{"compound": "Co3PdNi", "space_group": "Cmcm, No. 63", "method": "EAM (force field)", "volume per atom [Å^3/atom]": 12.0}
{"compound": "La2CoPd3Ge4", "space_group": "P4mm, No. 99", "method": "r2SCAN", "K0 [GPa]": 121}